r2SCAN with independent particles and HSE06's gap gives Al2GeTe (I-42d) (gap: HSE06, wavelength: 589, thickness: 500) a spread of the absorption onset energy E_onset between polarisations of 0.11 eV, a linear absorption coefficient at a wavelength of 589 nm of 0.02 per μm, a photovoltaic efficiency limit for an absorber thickness of 500 nm of 10.4 % and an ε∞ (IPA) of 9.72.

r²SCAN gives the 121Sb nuclear gamma resonance (NGR) spectrum of TiHfGe2Sb2 (P4mm, no. 99) an average Mössbauer isomer shift (IS) referenced to InSb of 0.21 mm/s.

r²SCAN predicts that Zr5Ge4 (P41212, no. 92) (at a temperature of 600 K) (remark: metallic, and in good metals electrons carry most of the heat; the lattice part leaves out scattering by electrons, so may be too high) has a lattice thermal conductivity κL in the a direction of 2.6 W/mK, a lattice thermal conductivity along the b axis of 2.6 W/mK and a c-axis lattice thermal conductivity of 2.2 W/mK.

HSE predicts that a (10-11)-oriented GaInCu2O4 surface (P-3m1, no. 164) (top layer a half layer of In, then O, from the bulk band edges) has a surface ionization energy of 5.04 eV.

TASK gives BeLiP (Pnma, no. 62) a theoretical difference between the minimum direct gap and the fundamental gap with the TASK functional of 0.70 eV.

GGA-PBEsol predicts that a (110)-oriented In2Sc3Mg surface (P4/mmm, no. 123) (film thickness 7.5 Å) has a density of states within about 0.2 eV of the Fermi energy of 1.337 states/eV per atom.

r2SCAN+rVV10 predicts that NbSe5 (Cmcm) has a main component Vzz of the EFG tensor at Nb of -2.72 ×10²¹ V/m², a ηQ(Nb) of 0.78, a size of the Nb NMR quadrupolar coupling CQ of 21.0 MHz and a highest ν_NQR(Nb) of 3.32 MHz.

r²SCAN gives Bi2Pb2KCs (Cm, no. 8) a b of 6.966 Å and a c-axis lattice parameter of 7.174 Å.

HSE predicts that Sc4CSeS2 (P-1, no. 2) (biaxially strained by +2.4% in the (001) plane) has a V/N of 17.5 Å^3/atom.

r2SCAN + spin-orbit coupling predicts that AgY3O6 (P-1, no. 2) (remark: The undoped crystal's own electrons and holes change the coefficient by 10 μV/K or more up to 10¹⁸ per cm³ at 900 K, and the second set's often at heavier doping and lower temperature too. Those values hang on the gap, and on giving electrons and holes the same relaxation time. r2SCAN usually makes a gap too narrow. HSE06 gives these bands a gap of 2.47 eV) has an electrical conductivity per relaxation time σ/τ of the undoped material at 900 K of 0.0019 ×10¹⁸ per Ω m s.

r²SCAN predicts that RuNi2La6 (P21/c, no. 14) has an average volume of lanthanum atoms by Bader partitioning of 30.4 Å³, an average volume of nickel atoms by Bader partitioning of 27.9 Å³ and an average volume of ruthenium atoms by Bader partitioning of 28.7 Å³.

HSE predicts that a carbon substitutional on oxygen in Si2ON2 (Cmc21, no. 36) has a zero-phonon line for hole capture in charge state -1 of 3.43 eV, a relaxation energy E_rel (hole capture, initial charge -1) of 1.09 eV, an average phonon energy for hole capture in charge state -1 of 83 meV, a S (Huang–Rhys, lower bound) for h⁺ capture at q = -1 of 13.1, a classical activation barrier to radiationless hole capture at a centre of charge -1 of 1.26 eV and a vertical emission energy for radiative hole capture by the -1 state of 2.34 eV.

HSE06 + spin-orbit coupling predicts that conduction electrons in WInYO6 (P42nm, no. 102) has a Seebeck coefficient (1e+18 cm⁻³ doping, 600 K) of -728 μV K⁻¹, a Seebeck coefficient (1e+19 cm⁻³ doping, 600 K) of -530 μV K⁻¹, a Seebeck coefficient (1e+20 cm⁻³ doping, 600 K) of -332 μV K⁻¹ and a Seebeck coefficient (1e+21 cm⁻³ doping, 600 K) of -139 μV K⁻¹.

r2SCAN+rVV10 predicts that a cubic PbF2(111)/hexagonal BN(0001) junction has an ideal work of separation of 0.348 J m⁻², a shortest nearest-neighbor distance across the interface of 2.87 Å and a dipole-induced potential shift at the interface of 0.0959 eV.

r2SCAN with HSE06 band edges gives a niobium substitutional on zirconium in cubic ZrOS a zero-phonon line for hole capture in charge state 0 of 2.22 eV, a relaxation energy E_rel (hole capture, initial charge 0) of 0.48 eV, an average phonon energy for hole capture in charge state 0 of 60 meV, a S (Huang–Rhys, lower bound) for h⁺ capture at q = 0 of 8.0, a classical activation barrier to radiationless hole capture at a centre of charge 0 of 1.57 eV and a vertical emission energy for radiative hole capture by the 0 state of 1.74 eV.

r²SCAN predicts that a (001)-oriented CdAs2 surface (P21/c, no. 14) (film thickness 8.2 Å) (remark: doubtful: the cells may differ in a second way, such as a distortion that only some of them made, so their differences needn't come from the stated change) has a theoretical E_gap of 0.73 eV. As measured, bulk CdAs2 (I4122) has a band gap of 1.0 eV (298 K).